DFT results

formula & symmetry & case & method & remark & result \\
\hline
cubic HfAgZn₂ & Fm-3m, #225 & - & PBEsol+SOC & - & density of states within about 0.2 eV of the Fermi energy 0.465 states/eV per atom; average Fermi velocity 5.184 10⁵ m/s; Hill shear modulus 40.63 GPa; isotropic Young's modulus in the Voigt–Reuss–Hill (VRH) scheme 109.8 GPa; elastic tensor component C11 151.1 GPa; elastic tensor component C12 108.5 GPa \\
orthorhombic VRh₅Ga₄ & Cmmm, #65 & - & r2SCAN meta-GGA & - & V/N 13.6 A^3/atom \\
Nb₂CAs MAX phase & P6₃/mmc, #194 & - & OFR2 & - & shear modulus (isotropic average) 128 GPa; tensile modulus (isotropic) 321 GPa; isotropic Poisson's ratio 0.255; elastic tensor component C11 347 GPa; elastic tensor component C12 123 GPa; elastic tensor component C13 165 GPa \\
trigonal AgInP₂Se₆ & P-31c, #163 & - & r2SCAN with spin–orbit coupling & - & spin-orbit-induced spin splitting in the valence band 0.00 meV; valence-band spin-splitting coefficient α 0.00 eV Å; magnitude of the conduction-band spin splitting 0.00 meV; linear spin-splitting coefficient of the conduction band 0.00 eV Å \\
C9H3Co2FO6 & C2/c & - & r2SCAN+rVV10 & - & electron effective mass for density of states calculations 24 mₑ; effective density of states at the conduction band edge at 300 K 3e+21 per cm³; energy distance to the next-lowest conduction band with the same spin orientation 0.00 eV; mh* 24 mₑ; density-of-states mass md* for holes 20 mₑ; hole effective density of states (Nv) at 300 K 2.2e+21 per cm³ \\
a-ZrO₂–InGaP₂ interface & - & - & r2SCAN meta-GGA & a learned potential made the glass; this method failed its lab check & dielectric film density 5.262 g/cm^3; ion-clamped dielectric constant of the insulator 4.525 \\
La2YSn7 & Cmmm & - & r2SCAN meta-GGA & - & interband part of Im ε(ω) at a photon energy of 3 eV 17; interband part of Im ε(ω) at a photon energy of 5 eV 6.8 \\
cubic Ba₂MgMoO₆ & Fm-3m, #225 & Dy-for-Ba substitution, at the chemical potential limit most favorable to the defect & r2SCAN with HSE06 band edges & further charges may be stable & formation energy E_f of the defect with charge +1 for a Fermi level at the top of the valence band -1.56 eV; formation energy E_f of the defect with charge 0 for a Fermi level at the top of the valence band 1.14 eV \\
Sr2CuPdAl6 & Amm2 & - & HSE06 hybrid DFT & - & bulk elastic modulus 68 GPa \\
cubic Sc₂ZnGa & Fm-3m, #225 & - & MS2 & - & density of states within about 0.2 eV of the Fermi energy 0.631 states/eV per atom; average Fermi velocity 3.453 10⁵ m/s \\
triclinic C₉H₁₃F₆N₂O₂PRu & P1, #1 & 99Ru Mössbauer parameters & r2SCAN+rVV10 & - & average isomer shift relative to Ru metal -0.54 mm/s \\
trigonal WSeS & P-3m1, #164 & - & HSE06 with spin–orbit coupling & - & ratio of electrical conductivity to relaxation time at 900 K without doping 0.0026 ×10¹⁸ per Ω m s \\
orthorhombic PbSnS₂ & Amm2, #38 & (001) plane strained biaxially by +0.5% & r2SCAN+rVV10 & - & me* 0.22 mₑ \\
Cs2MnNpO6 & I4/mmm & - & r2SCAN+U & - & average QTAIM charge of Cs 0.87 e; average QTAIM charge of Mn 1.75 e; average QTAIM charge of Np 2.95 e; average QTAIM charge of O -1.07 e \\
BiI₃/In2Se3-down heterobilayer & - & - & r2SCAN+rVV10 with HSE06 band edges & this method failed a lab check: barrier for holes & valence band offset of the bottom layer with respect to the top layer 1.310 eV \\
rhombohedral K₂Hf(BO₃)₂ & R-3m, #166 & - & r2SCAN meta-GGA & - & potassium 3p occupation number per atom 6.0; centroid of the occupied K 3p PDOS (E_VBM = 0) -11.96 eV; hafnium 5d occupation number per atom 1.7; centroid of the occupied Hf 5d PDOS (E_VBM = 0) -3.99 eV; boron 2p occupation number per atom 1.0; centroid of the occupied B 2p PDOS (E_VBM = 0) -4.65 eV \\
tetragonal AgZn₂GaSe₄ & I-42m, #121 & Ga-on-Zn antisite, at the chemical potential limit most favorable to the defect & r2SCAN with HSE06 band edges & - & formation energy E_f of the defect with charge +1 for a Fermi level at the top of the valence band -0.72 eV; formation energy E_f of the defect with charge 0 for a Fermi level at the top of the valence band 1.09 eV; formation energy E_f of the defect with charge -1 for a Fermi level at the top of the valence band 3.37 eV \\
tetragonal MgSc₂Pd₃ & P4/mmm, #123 & +3.6% uniaxial deformation along [110] & r2SCAN meta-GGA & - & cell parameter a 3.326 angstrom; lattice parameter c 9.469 angstrom; volumetric mass density 6.876 g/cm^3; avg. NN distance rNN 2.785 angstrom; minimum first-shell coordination distance d_min of Mg 2.774 angstrom; longest center-to-vertex distance in the Mg coordination polyhedron 3.326 angstrom \\
rhombohedral TlMnF₆ & R-3, #148 & - & r2SCAN meta-GGA & - & bulk elastic modulus 12 GPa \\
KSbO3 & R-3 & - & r2SCAN meta-GGA & - & ⟨V_Bader⟩(K) 18.8 Å^3; ⟨V_Bader⟩(Sb) 9.4 Å^3; ⟨V_Bader⟩(O) 16.0 Å^3 \\
tetragonal ordered Ge₀.₇₅Si₀.₂₅ & P-4m2, #115 & - & r2SCAN meta-GGA & - & V/N 22.0 A^3/atom \\
triclinic In₂PbI₃Cl₃ & P1, #1 & - & DFT (PBEsol) & - & calculated bandgap 1.34 eV \\
CaNbVIr2 & I-4m2 & - & r2SCAN meta-GGA & - & Js 0.027 T; degree of spin polarisation at the Fermi energy 32 % \\
tetragonal CaZr₂Pt₂ & I4/mmm, #139 & - & r2SCAN meta-GGA & - & interband part of Im ε(ω) at a photon energy of 3 eV 7.4; interband part of Im ε(ω) at a photon energy of 5 eV 11 \\
P6/mmm AlB2(10-11) on Pca21 HfO2(110) & - & - & r2SCAN+rVV10 & - & shortest interatomic distance across the interface 1.53 angstrom; interface dipole 1.83 eV \\
BaCu5Si2 & Immm & - & r2SCAN meta-GGA & - & resistivity–mean free path product along the worst axis 33.6 ×10⁻¹⁶ Ω m² \\
RbIO₃ (11-20) on top of Sr₂Ta₂O₇ (010), fit 2 & - & - & r2SCAN+rVV10 & - & ideal work of separation 0.565 J/m²; shortest interatomic distance across the interface 2.47 angstrom; interface dipole -0.0273 eV \\
orthorhombic SrCaSi & Pnma, #62 & B-for-Si substitution & r2SCAN with HSE06 band edges & further charges may be stable & ZPL position for hole capture by a center of charge -1 0.66 eV; reorganization energy for hole capture by the q = -1 defect 0.16 eV; average phonon energy for hole capture in charge state -1 23 meV; lower bound on the Huang–Rhys factor S for hole capture in charge state -1 7.3; classical barrier for nonradiative hole capture in charge state -1 0.38 eV; Eem (radiative h⁺ capture, initial charge -1) 0.50 eV \\
I-42m Cu2CdGeSe4(001) on I4mm BaSrTi2O6(110) [perovskite (100)] & - & - & r2SCAN+rVV10 with HSE06 band edges & - & valence band offset of the film with respect to the substrate 1.89 eV; conduction band offset of the film with respect to the substrate -0.59 eV \\
trigonal MgGeTeO₆ & P-31c, #163 & - & r2SCAN meta-GGA & - & magnesium electric field gradient (Vzz) -0.116 ×10²¹ V/m²; EFG asymmetry parameter η at the Mg site 0.00; magnitude of the Mg quadrupole coupling constant 0.558 MHz; frequency of the uppermost Mg NQR line 0.167 MHz; germanium electric field gradient (Vzz) 2.17 ×10²¹ V/m²; EFG asymmetry parameter η at the Ge site 0.00 \\
rhombohedral Y₃In₃PaSe₈ & R-3m, #166 & - & r2SCAN+rVV10 & - & me* 4.20 mₑ \\
HfZr5C5 & C2/m & - & r2SCAN meta-GGA & - & elastic stiffness constant C11 405 GPa; elastic stiffness constant C12 93.0 GPa; elastic stiffness constant C13 114 GPa; elastic stiffness constant C22 432 GPa; elastic stiffness constant C23 90.1 GPa; elastic stiffness constant C33 401 GPa \\